Calculations on the (11-20) face of NiCuSn$_{2}$ intermetallic (P-3m1) (8.0 Å thick film) with SCAN+rVV10 (remark: doubtful: it includes the strain energy of another functional's geometry) yield a surface energy of 1.38 J/m2.
With PET-OMat-S (machine-learned potential), we obtain for a Cd$_{3}$Mg$_{2}$S$_{4}$Se(010) slab (Imm2) (8.2 Å thick film) a surface energy of 0.40 J/m2.
With r²SCAN, we obtain for a BaGeLa$_{2}$S$_{2}$(01-13) slab (P-3m1) a surface energy of 0.67 J/m2.
With r2SCAN+rVV10, we obtain for the (100) surface of CaSbS2Br (C2/m) a surface energy of 0.36 J/m2.
Calculations on the (110) face of copper beryllium gallium selenide (CuBe$_{2}$GaSe$_{4}$) (I-42m) with r²SCAN yield a surface energy of 0.48 J/m2.
With r2SCAN+rVV10, we obtain for the (201) face of lithium tin sulfide (Li$_{6}$Sn$_{4}$S$_{5}$) (C2/m) a surface energy of 0.46 J/m2.
Calculations on the (110) surface of Ca2AuGa (P4/mmm) (7.6 Å film) with HSE06 (remark: doubtful: it includes the strain energy of another functional's geometry) yield a surface energy of 0.70 J/m2.
With r²SCAN, we obtain for the (101) face of cadmium hafnium oxide (CdHfO$_{3}$) (Pnma) a surface energy of 1.38 J/m2.
Calculations on an AgBrF$_{3}$HSr$_{3}$(107) slab (Imm2) with r²SCAN (remark: may be polar) yield a surface energy of 0.42 J/m2.
With r²SCAN, we obtain for a BaFGaO$_{4}$Sr$_{2}$(100) slab (I4/mcm) (Sr-terminated, with 2 O beneath) a surface energy of 1.20 J/m2.
Calculations on the (010) face of molybdenum bismuth oxide (MoBiO$_{4}$) (Pnc2) (8.1 Å thick film) with PET-OMat-S (machine-learned potential) yield a surface energy of 0.11 J/m2.
Calculations on the (001) face of mercury indium selenide (HgIn$_{2}$Se$_{3}$) (C2/m) with r2SCAN+rVV10 yield a surface energy of 0.10 J/m2.
With r²SCAN, we obtain for the (111) face of GdPt$_{3}$ intermetallic (Pm-3m) a surface energy of 1.64 J/m2.
With HISS, we obtain for the (101) face of RhCu$_{5}$ intermetallic (P4/mmm) (10.0 Å thick film) (remark: doubtful: it includes the strain energy of another functional's geometry) a surface energy of 1.59 J/m2.
Calculations on the (010) surface of AgCdGaTe3 (Cc) with r2SCAN+rVV10 yield a surface energy of 0.39 J/m2.